First-principles data

[PBE+D3(BJ)] As4P3I3 (Cm), two-dimensional crystal, thickness of 2 layers: cleavage energy = 0.39 J/m²
[PBE] AgAlTe2 (silver aluminum telluride) (Pmc21): formation energy = -0.34 eV per atom